First-principles data

| formula | symmetry | system | method | result |
|---|---|---|---|---|
| SrMg6Ge2 | P4/mmm, #123 | - | DFT-r2SCAN | K_0 45 GPa |
| Zr3TiO8 (0 1 0) | Cmmm, #65 | thickness t = 10.2 Å | rigid-ion Morse (force field) | surface energy σ 2.1 J m⁻² |
| BaYGaS4 | P21/m | - | r2SCAN+rVV10 shifted to the HSE06 gap | refractive index in the long-wavelength limit 2.32; high-frequency dielectric constant ε_∞ 5.39; RI at 589 nm 2.43; static electronic birefringence 0.079; birefringence value (Δn) at λ = 589 nm 0.080; Abbe number 17 |
| MnFe2SnN | P4/mmm, #123 | - | r2SCAN + spin-orbit coupling | orbital moment μ_L of N for spins parallel to the a axis 0.000 μB |
| Cu2RuCl6 | R-3 | - | r2SCAN+rVV10 | Cu–Cl nearest-neighbor distance 2.21 Å; Ru–Cl nearest-neighbor distance 2.35 Å |
| TaNbO4 | P21, #4 | - | DFT-HSE06 | computed smallest direct band-gap energy E_g,dir 1.49 eV |
| Ti10RhSb5 | I422, #97 | - | DFT-r2SCAN | reflectivity at 450 nm 45 %; reflectivity at 550 nm 42 %; reflectivity at 633 nm 48 %; reflectivity at 650 nm 49 % |
| Rb2SrI3Br | Immm | - | DFT-HSE06 | computed smallest direct band-gap energy E_g,dir 4.65 eV; computed fundamental gap including spin–orbit effects 4.35 eV; computed spin-orbit-corrected direct band-gap energy 4.35 eV |